First-principles data

With hybrid DFT (HSE06), we obtain for double perovskite Ba<sub>2</sub>ScSbO<sub>6</sub> (temperature: 300) a HSE06 lattice thermal conductivity κ<sub>lat</sub> in the c direction at 300 K from the phonon Boltzmann equation of 8.32 W m-1 K-1.
With DFT (r2SCAN), we obtain for In2AlGaSe4 [P1] an average distance d<sub>avg</sub> from Ga to the 4 nearest atoms of 2.417 Å.
Calculations on TbNiAl [P-62m, hexagonal] with DFT (r2SCAN) yield a Tb 5d contribution to N(E<sub>F</sub>) in states per eV per Tb atom of 0.80, a Ni 3d contribution to N(E<sub>F</sub>) in states per eV per Ni atom of 0.48 and an Al 3p contribution to N(E<sub>F</sub>) in states per eV per Al atom of 0.63.
With r²SCAN + SOC, we obtain for free carriers (electrons) in PtOF<sub>2</sub> [Pca2<sub>1</sub>, orthorhombic] (remark: The undoped crystal's own electrons and holes change the coefficient by 10 μV/K or more up to 10¹⁸ per cm³ at 600 K and up to 10¹⁹ at 900 K, and the second set's often at heavier doping and lower temperature too. Those values hang on the gap, and on giving electrons and holes the same relaxation time. r2SCAN usually makes a gap too narrow. HSE06 gives these bands a gap of 2.24 eV) a (S²σ/τ)_max at T = 300 K of 6.2 ×10¹⁰ W/(m K² s), a (S²σ/τ)_max at T = 600 K of 16 ×10¹⁰ W/(m K² s) and a (S²σ/τ)_max at T = 900 K of 31 ×10¹⁰ W/(m K² s).